r²SCAN+rVV10 predicts that tetragonal FeOCl (P42/m) has a unit-cell volume (12 atoms) of 184.7 Å³. PET-OMat-S (machine-learned potential) gives Ru3Cu4 (R3m) a unit-cell volume (hexagonal axes, Z = 3) of 272.0 Å³. r2SCAN gives BaMg4Ag2Au (R-3m) a unit-cell volume (hexagonal axes, 24 atoms) of 588.5 Å³. PBEsol predicts that tetragonal PdNiPb (P4/nmm) has a unit-cell volume (Z = 2) of 101.3 Å³. LDA gives rock-salt MgSe (Fm-3m) a unit-cell volume of 156.8 Å³, a number of formula units Z of 4 and a volume per atom of 19.60 Å³. r2SCAN predicts that fergusonite-type NdTaO4 has a unit-cell volume of 318.5 Å³ and a number of formula units Z of 4. r2SCAN gives cubic Zr3GaB (Pm-3m) a unit-cell volume of 96.70 Å³, a number of atoms in the cell of 5 and a volume per atom of 19.34 Å³. r²SCAN+rVV10 gives rhombohedral Sr3Mg5Hg6Te2 (R-3m) a unit-cell volume (hexagonal axes) of 1264 Å³ and a number of atoms in the cell of 48. vdW-DF-cx predicts that ScAg3AsPO8 (Cm) has a unit-cell volume of 358.2 Å³, a number of atoms in the cell of 28 and a volume per atom of 12.79 Å³. r2SCAN gives Rb2AuI3Br2 (P-1) a unit-cell volume of 331.1 Å³, a number of formula units Z of 1 and a volume per atom of 41.39 Å³. r2SCAN gives monoclinic Li2ErYSe4 (P2/m) a unit-cell volume of 183.4 Å³ and a number of atoms in the cell of 8. r2SCAN predicts that tetragonal ThIrSi (I41md) has a unit-cell volume (Z = 4) of 251.6 Å³. N12 gives orthorhombic Cd2Hg2SeTe3 (Pmm2) a unit-cell volume of 267.8 Å³ and a number of formula units Z of 1. r2SCAN gives monoclinic MnIr5 (C2/m) a unit-cell volume (12 atoms) of 168.5 Å³. HSE06 gives cubic Mn8N (Fm-3m) a unit-cell volume of 602.5 Å³ and a number of formula units Z of 4. PBEsol gives tetragonal Sr2Ag2CoO2S2 (I4/mmm) a unit-cell volume (18 atoms) of 294.5 Å³ and a volume per atom of 16.36 Å³. PBEsol gives trigonal GaY3N4 (P3m1) a unit-cell volume of 127.9 Å³ and a number of atoms in the cell of 8. PBEsol gives monoclinic AuAsTe (C2/m) a unit-cell volume of 284.7 Å³ and a number of atoms in the cell of 12. MACE-MPA-0 (machine-learned potential) predicts that SrCaBr2 (R-3m) has a unit-cell volume (hexagonal axes) of 462.0 Å³ and a number of formula units Z of 3. MACE-MPA-0 (machine-learned potential) predicts that tetragonal La2Rh4FeAs3 (P-4m2) has a unit-cell volume of 184.5 Å³ and a number of formula units Z of 1. PET-MAD-S 1.6 (machine-learned potential) predicts that SrMg2Se3 (Immm) has a unit-cell volume (Z = 2) of 289.1 Å³. PBE gives cubic antiperovskite Sr3PbO a unit-cell volume of 141.3 Å³ and a number of atoms in the cell of 5. PET-OMat-S (machine-learned potential) gives Pt2NiAg (R-3m) a unit-cell volume (hexagonal axes) of 179.4 Å³ and a number of atoms in the cell of 12. HSE06 gives tetragonal WNi6Zn (P4/mmm) a unit-cell volume (8 atoms) of 90.32 Å³.